Simulation summary

1. Cu2 Se3 Zr1 [C2/m], electrons: HSE06+SOC (S²σ/τ)_max at T = 300 K subject to abs(S) ≥ 100 μV/K 6.3 ×10¹⁰ W/(m K² s)
2. lucabindiite (KAs4O6Cl), electrons: r2SCAN+SOC (S²σ/τ)_max at T = 300 K subject to abs(S) ≥ 100 μV/K 14 ×10¹⁰ W/(m K² s)
3. O16 Sr2 Zr7 [R-3], electrons: r2SCAN+SOC maximum S²σ/τ at 300 K 16 ×10¹⁰ W/(m K² s), maximum S²σ/τ at 600 K 25 ×10¹⁰ W/(m K² s), maximum S²σ/τ at 900 K 28 ×10¹⁰ W/(m K² s)
4. Al1 Ga1 N2 [Pmc21], electrons: HSE06+SOC maximum S²σ/τ at 300 K 2.1 ×10¹⁰ W/(m K² s), maximum S²σ/τ at 600 K 5.8 ×10¹⁰ W/(m K² s), maximum S²σ/τ at 900 K 10 ×10¹⁰ W/(m K² s)
5. Hf1 O8 Zr3 [I-42m], electrons: HSE06+SOC (S²σ/τ)_max at T = 300 K subject to abs(S) ≥ 100 μV/K 4.4 ×10¹⁰ W/(m K² s)
6. Ge2 Se1 Te1 [Pm], electrons: HSE06+SOC maximum S²σ/τ at 300 K 5.9 ×10¹⁰ W/(m K² s), maximum S²σ/τ at 600 K 27 ×10¹⁰ W/(m K² s), maximum S²σ/τ at 900 K 64 ×10¹⁰ W/(m K² s)
7. stannite Cu2CdSiTe4 [I-42m], holes: r2SCAN+SOC (remark: The undoped crystal's own electrons and holes change the coefficient by 10 μV/K or more up to 10¹⁸ per cm³ at 600 K and up to 10¹⁹ at 900 K, and the second set's often at heavier doping and lower temperature too. Those values hang on the gap, and on giving electrons and holes the same relaxation time. r2SCAN usually makes a gap too narrow. HSE06 gives these bands a gap of 1.10 eV) maximum S²σ/τ at 300 K 5.2 ×10¹⁰ W/(m K² s), maximum S²σ/τ at 600 K 19 ×10¹⁰ W/(m K² s), maximum S²σ/τ at 900 K 39 ×10¹⁰ W/(m K² s)
8. GeSe2 [Ibam], holes: r2SCAN+SOC (remark: The undoped crystal's own electrons and holes change the coefficient by 10 μV/K or more up to 10¹⁸ per cm³ at 900 K, and the second set's often at heavier doping and lower temperature too. Those values hang on the gap, and on giving electrons and holes the same relaxation time. r2SCAN usually makes a gap too narrow. HSE06 gives these bands a gap of 1.71 eV) maximum S²σ/τ at 300 K 14 ×10¹⁰ W/(m K² s), maximum S²σ/τ at 600 K 31 ×10¹⁰ W/(m K² s), maximum S²σ/τ at 900 K 40 ×10¹⁰ W/(m K² s)
9. Nb2 O5 [P21/m], electrons: r2SCAN+SOC maximum S²σ/τ at 300 K 14 ×10¹⁰ W/(m K² s), maximum S²σ/τ at 600 K 30 ×10¹⁰ W/(m K² s), maximum S²σ/τ at 900 K 44 ×10¹⁰ W/(m K² s)
10. Ba2PdHfO6 [Fm-3m], electrons: HSE06+SOC maximum S²σ/τ at 300 K 53 ×10¹⁰ W/(m K² s), maximum S²σ/τ at 600 K 100 ×10¹⁰ W/(m K² s), maximum S²σ/τ at 900 K 140 ×10¹⁰ W/(m K² s)
11. CsNbF6 [R-3], electrons: r2SCAN+SOC (remark: The electrons are so heavy that they may hop rather than move in bands, which the calculation assumes) maximum S²σ/τ at 300 K 2.8 ×10¹⁰ W/(m K² s), maximum S²σ/τ at 600 K 1.6 ×10¹⁰ W/(m K² s), maximum S²σ/τ at 900 K 1.1 ×10¹⁰ W/(m K² s)
12. As4 Hg1 In4 Se1 [R3m], holes: r2SCAN+SOC (remark: The undoped crystal's own electrons and holes change the coefficient by 10 μV/K or more up to 10¹⁹ per cm³ at 300 K, up to 10¹⁹ at 600 K and up to 10²⁰ at 900 K, and the second set's often at heavier doping and lower temperature too. Those values, of which some even have their sign reversed, hang on the gap, and on giving electrons and holes the same relaxation time. r2SCAN can close a real gap) maximum S²σ/τ at 600 K 20 ×10¹⁰ W/(m K² s), maximum S²σ/τ at 900 K 38 ×10¹⁰ W/(m K² s)
13. Ga1 Nb1 O4 [C2/m], electrons: HSE06+SOC maximum S²σ/τ at 300 K 14 ×10¹⁰ W/(m K² s), maximum S²σ/τ at 600 K 31 ×10¹⁰ W/(m K² s), maximum S²σ/τ at 900 K 45 ×10¹⁰ W/(m K² s)
14. monoclinic AgSbS2 [C2/c], holes: HSE06+SOC maximum S²σ/τ at 300 K 22 ×10¹⁰ W/(m K² s), maximum S²σ/τ at 600 K 36 ×10¹⁰ W/(m K² s), maximum S²σ/τ at 900 K 42 ×10¹⁰ W/(m K² s)
15. Cd1 S1 Se1 Zn1 [P3m1], holes: HSE06+SOC maximum S²σ/τ at 300 K 4.3 ×10¹⁰ W/(m K² s), maximum S²σ/τ at 600 K 16 ×10¹⁰ W/(m K² s), maximum S²σ/τ at 900 K 31 ×10¹⁰ W/(m K² s)
16. monoclinic GeP [C2/m], holes: r2SCAN+SOC (remark: The undoped crystal's own electrons and holes change the coefficient by 10 μV/K or more up to 10¹⁹ per cm³ at 900 K, and the second set's often at heavier doping and lower temperature too. Those values hang on the gap, and on giving electrons and holes the same relaxation time. r2SCAN usually makes a gap too narrow. HSE06 gives these bands a gap of 1.10 eV) maximum S²σ/τ at 300 K 7.4 ×10¹⁰ W/(m K² s), maximum S²σ/τ at 600 K 16 ×10¹⁰ W/(m K² s), maximum S²σ/τ at 900 K 24 ×10¹⁰ W/(m K² s)
17. Ag2 Hg1 Se2 Sn1 Te2 [C2], electrons: r2SCAN+SOC (remark: The undoped crystal's own electrons and holes change the coefficient by 10 μV/K or more up to 10¹⁸ per cm³ at 300 K, up to 10¹⁹ at 600 K and up to 10¹⁹ at 900 K, and the second set's often at heavier doping and lower temperature too. Those values hang on the gap, and on giving electrons and holes the same relaxation time. r2SCAN usually makes a gap too narrow. HSE06 gives these bands a gap of 0.32 eV) (S²σ/τ)_max at T = 300 K subject to abs(S) ≥ 100 μV/K 0.85 ×10¹⁰ W/(m K² s), (S²σ/τ)_max at T = 600 K subject to abs(S) ≥ 100 μV/K 12 ×10¹⁰ W/(m K² s)
18. Al1 Pd1 [P213], holes: HSE06+SOC maximum S²σ/τ at 300 K 9.6 ×10¹⁰ W/(m K² s), maximum S²σ/τ at 600 K 31 ×10¹⁰ W/(m K² s), maximum S²σ/τ at 900 K 52 ×10¹⁰ W/(m K² s)
19. ZnGaON [Pca21], electrons: HSE06+SOC maximum S²σ/τ at 300 K 1.9 ×10¹⁰ W/(m K² s), maximum S²σ/τ at 600 K 5.3 ×10¹⁰ W/(m K² s), maximum S²σ/τ at 900 K 9.5 ×10¹⁰ W/(m K² s)
20. vacancy-ordered double perovskite Rb2PdBr6, electrons: r2SCAN+SOC (remark: The undoped crystal's own electrons and holes change the coefficient by 10 μV/K or more up to 10¹⁸ per cm³ at 600 K and up to 10¹⁹ at 900 K, and the second set's often at heavier doping and lower temperature too. Those values hang on the gap, and on giving electrons and holes the same relaxation time. r2SCAN usually makes a gap too narrow. HSE06 gives these bands a gap of 1.22 eV) maximum S²σ/τ at 300 K 7.8 ×10¹⁰ W/(m K² s), maximum S²σ/τ at 600 K 20 ×10¹⁰ W/(m K² s), maximum S²σ/τ at 900 K 31 ×10¹⁰ W/(m K² s)
21. Ca2Ti3O8 [C2/m], electrons: r2SCAN+SOC maximum S²σ/τ at 300 K 16 ×10¹⁰ W/(m K² s), maximum S²σ/τ at 600 K 32 ×10¹⁰ W/(m K² s), maximum S²σ/τ at 900 K 40 ×10¹⁰ W/(m K² s)
22. Y3Ga5TiO14 [P321], electrons: HSE06+SOC maximum S²σ/τ at 300 K 11 ×10¹⁰ W/(m K² s), maximum S²σ/τ at 600 K 14 ×10¹⁰ W/(m K² s), maximum S²σ/τ at 900 K 15 ×10¹⁰ W/(m K² s)
23. Ag1 B1 O2 [I-42d], electrons: HSE06+SOC maximum S²σ/τ at 300 K 2.9 ×10¹⁰ W/(m K² s), maximum S²σ/τ at 600 K 8.1 ×10¹⁰ W/(m K² s), maximum S²σ/τ at 900 K 15 ×10¹⁰ W/(m K² s)
24. Ba1 F8 Mg2 Sr1 [I-4], holes: HSE06+SOC (remark: The holes are so heavy that they may hop rather than move in bands, which the calculation assumes) maximum S²σ/τ at 300 K 9.2 ×10¹⁰ W/(m K² s), maximum S²σ/τ at 600 K 9.8 ×10¹⁰ W/(m K² s), maximum S²σ/τ at 900 K 9.3 ×10¹⁰ W/(m K² s)
25. double perovskite Ba2ZnMoO6, holes: r2SCAN+SOC maximum S²σ/τ at 300 K 64 ×10¹⁰ W/(m K² s), maximum S²σ/τ at 600 K 100 ×10¹⁰ W/(m K² s), maximum S²σ/τ at 900 K 110 ×10¹⁰ W/(m K² s)
26. Sr2CaMoO6 [P21/c], electrons: HSE06+SOC maximum S²σ/τ at 300 K 14 ×10¹⁰ W/(m K² s), maximum S²σ/τ at 600 K 34 ×10¹⁰ W/(m K² s), maximum S²σ/τ at 900 K 44 ×10¹⁰ W/(m K² s)
27. AgAlSiS4 [I-4], electrons: HSE06+SOC maximum S²σ/τ at 300 K 12 ×10¹⁰ W/(m K² s), maximum S²σ/τ at 600 K 32 ×10¹⁰ W/(m K² s), maximum S²σ/τ at 900 K 53 ×10¹⁰ W/(m K² s)
28. Zr2TiNi3PdAs4 [Pm], electrons: r2SCAN+SOC (remark: The undoped crystal's own electrons and holes change the coefficient by 10 μV/K or more up to 10²¹ per cm³ at 300 K, up to 10²¹ at 600 K and up to 10²¹ at 900 K, and the second set's often at heavier doping and lower temperature too. Those values hang on the overlap, and on giving electrons and holes the same relaxation time. r2SCAN can close a real gap. HSE06 gives these bands no gap) maximum S²σ/τ at 300 K 8.4 ×10¹⁰ W/(m K² s), maximum S²σ/τ at 600 K 9.3 ×10¹⁰ W/(m K² s), maximum S²σ/τ at 900 K 5.7 ×10¹⁰ W/(m K² s)
29. Mg2InVN4 [Pmn21], holes: r2SCAN+SOC maximum S²σ/τ at 300 K 15 ×10¹⁰ W/(m K² s), maximum S²σ/τ at 600 K 27 ×10¹⁰ W/(m K² s), maximum S²σ/τ at 900 K 36 ×10¹⁰ W/(m K² s)
30. alpha-Ca2P2O7, holes: r2SCAN+SOC (remark: The holes are so heavy that they may hop rather than move in bands, which the calculation assumes) maximum S²σ/τ at 300 K 6.4 ×10¹⁰ W/(m K² s), maximum S²σ/τ at 600 K 7.0 ×10¹⁰ W/(m K² s), maximum S²σ/τ at 900 K 7.2 ×10¹⁰ W/(m K² s)
31. As3 Sb1 Sn2 Zn2 [C2], electrons: HSE06+SOC maximum S²σ/τ at 300 K 3.9 ×10¹⁰ W/(m K² s), maximum S²σ/τ at 600 K 15 ×10¹⁰ W/(m K² s), maximum S²σ/τ at 900 K 34 ×10¹⁰ W/(m K² s)
32. Li2 Nb4 O11 [C2/c], holes: r2SCAN+SOC maximum S²σ/τ at 300 K 11 ×10¹⁰ W/(m K² s), maximum S²σ/τ at 600 K 21 ×10¹⁰ W/(m K² s), maximum S²σ/τ at 900 K 24 ×10¹⁰ W/(m K² s)